Calculated properties

| compound | symmetry | theory | result |
|---|---|---|---|
| TiNbAl | No. 62 | r2SCAN | maximum ρλ over the transport axes 23.4 ×10⁻¹⁶ Ω m² |
| Hf2ZrCo2 | No. 127 | r2SCAN | maximum ρλ over the transport axes 21.8 ×10⁻¹⁶ Ω m² |
| ordered NbW0.8Mo0.2 | No. 123 | r2SCAN | maximum ρλ over the transport axes 8.90 ×10⁻¹⁶ Ω m² |
| ScTi2W | No. 123 | r2SCAN | maximum ρλ over the transport axes 17.0 ×10⁻¹⁶ Ω m²; spin polarization of the current 38 % |